Computed values

DFT (r2SCAN) predicts that K3Pt2O6 [R-3] has a main component V_zz of the EFG tensor at K of 2.07 ×10²¹ V/m², an EFG asymmetry parameter η at the K site of 0.60, a modulus of the potassium nuclear quadrupole coupling e²Qq/h of 3.02 MHz and a highest K NQR frequency of 1.60 MHz. MACE-MPA-0 (machine-learned potential) gives CdMn3Se2Te2 [R3m] (remark: not the ground state) a compression modulus of 40 GPa. r2SCAN+rVV10 predicts that a zirconium disilicide (010)/rubidium hexachlorotellurate (100) stack (remark: this method failed a lab check: work of separation) has a work of separation W_sep of 0.751 J/m2. r2SCAN+rVV10 predicts that a sodium yttrium sulfide (0001)/terbium phosphate (100) stack has a work of separation W_sep of 0.358 J/m2, a shortest interatomic distance across the interface of 2.32 Å and a dipole potential step across the interface of -0.632 eV.